Crystal, Symmetry, Case, Method, Mean isomer shift against NpAl2 [mm/s]
Tl6NpCl12, P-1, 237Np Mössbauer spectrum, r2SCAN, -4